Simulation summary

Within r²SCAN, Yb2C3 [I-43d] is found to have a field gradient Vzz (C) of -4.80 ×10²¹ V/m² and a field gradient's asymmetry (C) of 0.22.
orthorhombic CaIrInSn [Cmc21] was studied in r²SCAN, where its field gradient Vzz (Ca) equals -3.64 ×10²¹ V/m², its field gradient's asymmetry (Ca) equals 0.91, its quadrupole coupling size (Ca) equals 3.60 MHz, its highest NQR line (Ca) equals 0.702 MHz, its field gradient Vzz (In) equals 11.1 ×10²¹ V/m² and its field gradient's asymmetry (In) equals 0.01.
Within r2SCAN+rVV10, Ac3AlS6 [Cmc21] is found to have a field gradient Vzz (Al) of -0.56 ×10²¹ V/m², a field gradient's asymmetry (Al) of 0.86, a quadrupole coupling size (Al) of 1.99 MHz and a highest NQR line (Al) of 0.538 MHz.
Within r²SCAN, orthorhombic ZrCo6Ga5 [Cmmm] is found to have a field gradient Vzz (Zr) of 0.50 ×10²¹ V/m², a field gradient's asymmetry (Zr) of 0.33, a quadrupole coupling size (Zr) of 2.13 MHz and a highest NQR line (Zr) of 0.626 MHz.
cubic HfTi3CN3 [Pm-3m] was studied in r²SCAN, where its field gradient Vzz (Hf) equals 0.00 ×10²¹ V/m², its field gradient Vzz (Ti) equals -3.44 ×10²¹ V/m², its field gradient's asymmetry (Ti) equals 0.00, its quadrupole coupling size (Ti) equals 20.5 MHz, its highest NQR line (Ti) equals 4.40 MHz and its field gradient Vzz (C) equals 0.00 ×10²¹ V/m².
Within r²SCAN, monoclinic Hf2IrZn [P21/m] is found to have a field gradient Vzz (Zn) of 7.52 ×10²¹ V/m², a field gradient's asymmetry (Zn) of 0.15, a quadrupole coupling size (Zn) of 22.2 MHz and a highest NQR line (Zn) of 6.63 MHz.
hexagonal MnNb3S6 [P6322] was studied in r²SCAN, where its field gradient Vzz (Mn) equals -2.67 ×10²¹ V/m², its field gradient's asymmetry (Mn) equals 0.00, its quadrupole coupling size (Mn) equals 21.3 MHz, its highest NQR line (Mn) equals 6.39 MHz, its field gradient Vzz (S) equals 2.94 ×10²¹ V/m² and its field gradient's asymmetry (S) equals 0.73.
Within r²SCAN, rhombohedral CaMg2Zn9 [R-3m] is found to have a field gradient Vzz (Ca) of 1.12 ×10²¹ V/m², a field gradient's asymmetry (Ca) of 0.00, a quadrupole coupling size (Ca) of 1.11 MHz, a highest NQR line (Ca) of 0.237 MHz, a field gradient Vzz (Mg) of 0.10 ×10²¹ V/m² and a field gradient's asymmetry (Mg) of 0.00.
Within r²SCAN, PbHfS3 [Pnma] is found to have a field gradient Vzz (Pb) of 20.0 ×10²¹ V/m², a field gradient's asymmetry (Pb) of 0.85, a field gradient Vzz (Hf) of -5.86 ×10²¹ V/m², a field gradient's asymmetry (Hf) of 0.73, a quadrupole coupling size (Hf) of 478 MHz and a highest NQR line (Hf) of 96.6 MHz.
Within r2SCAN+rVV10, monoclinic RbNaHgCl4 [P21/m] is found to have a field gradient Vzz (Rb) of -2.79 ×10²¹ V/m², a field gradient's asymmetry (Rb) of 0.26, a quadrupole coupling size (Rb) of 9.00 MHz, a highest NQR line (Rb) of 4.55 MHz, a field gradient Vzz (Na) of 0.90 ×10²¹ V/m² and a field gradient's asymmetry (Na) of 0.37.
Within r²SCAN, tetragonal Ag5Al4 [I4/mmm] is found to have a field gradient Vzz (Al) of -0.13 ×10²¹ V/m², a field gradient's asymmetry (Al) of 0.48, a quadrupole coupling size (Al) of 0.450 MHz and a highest NQR line (Al) of 0.130 MHz.
Within r²SCAN, monoclinic Li2HgGeF8 [C2/m] is found to have a field gradient Vzz (Li) of 0.076 ×10²¹ V/m², a quadrupole coupling size (Li) of 0.073 MHz, a highest NQR line (Li) of 0.038 MHz, a field gradient Vzz (Ge) of -4.81 ×10²¹ V/m² and a field gradient's asymmetry (Ge) of 0.05.
monoclinic K3Cu2ZnF9 [C2] was studied in r2SCAN+U, where its field gradient Vzz (Cu) equals -24.2 ×10²¹ V/m², its field gradient's asymmetry (Cu) equals 0.71, its quadrupole coupling size (Cu) equals 129 MHz, its highest NQR line (Cu) equals 69.7 MHz, its field gradient Vzz (Zn) equals 0.72 ×10²¹ V/m² and its field gradient's asymmetry (Zn) equals 1.
Within r²SCAN, Pb2Nb2O3(SeO3)4 [C2/c] is found to have a field gradient Vzz (Pb) of 12.5 ×10²¹ V/m², a field gradient's asymmetry (Pb) of 0.45, a field gradient Vzz (Nb) of 8.21 ×10²¹ V/m², a field gradient's asymmetry (Nb) of 0.41, a quadrupole coupling size (Nb) of 63.5 MHz and a highest NQR line (Nb) of 10.4 MHz.
tetragonal VNi14Sn [P4/mmm] was studied in r²SCAN, where its field gradient Vzz (V) equals -1.30 ×10²¹ V/m², its field gradient's asymmetry (V) equals 0.00, its quadrupole coupling size (V) equals 1.63 MHz, its highest NQR line (V) equals 0.350 MHz, its field gradient Vzz (Sn) equals 2.16 ×10²¹ V/m² and its field gradient's asymmetry (Sn) equals 0.00.
cubic Sr3Pd6In2 [Im-3m] was studied in r²SCAN, where its field gradient Vzz (Sr) equals 6.79 ×10²¹ V/m², its field gradient's asymmetry (Sr) equals 0.00, its quadrupole coupling size (Sr) equals 50.0 MHz, its highest NQR line (Sr) equals 8.34 MHz, its field gradient Vzz (Pd) equals 9.30 ×10²¹ V/m² and its field gradient's asymmetry (Pd) equals 0.73.